At the r²SCAN level, Rb₂ScSbTe₄ (P2/m) shows an effective mass of electrons of 0.23 m₀.
At the r2SCAN+rVV10 level, Sr₂NCl₃ (C2/m) shows an effective mass of electrons of 11.00 m₀.
According to r²SCAN, Be₂InO₂(PO₄) (C2/c) has an effective mass of electrons of 0.63 m₀.
According to r²SCAN, Cs₂PuO₄ (I4/mmm) has an effective mass of electrons of 4.70 m₀.
According to GGA-PBEsol, Zn2SeS (Pmc21) has an effective mass of electrons of 0.13 m₀.
At the GGA-PBEsol level, MgZn₃SeTe₃ (P3m1) (at the lattice parameters of MgCd₃SeTe₃) shows an effective mass of electrons of 0.06 m₀.
At the r²SCAN level, CsBe₂AcF₈ (R3̄) shows an effective mass of electrons of 0.55 m₀.
At the r2SCAN+rVV10 level, KCeMnTe3 (Cmcm) shows an effective mass of electrons of 28.00 m₀.
According to DFT-LDA, Lu₂SSe₂ (Immm) has an effective mass of electrons of 0.30 m₀.
At the r2SCAN+rVV10 level, CrPSe₄ (C2/m) shows an effective mass of electrons of 0.66 m₀.
According to rev-vdW-DF2, Cs₂TaSBr₅ (I4mm) has an effective mass of electrons of 1.31 m₀.
According to r2SCAN+rVV10, orthorhombic KAlO₂ has an effective mass of electrons of 0.43 m₀.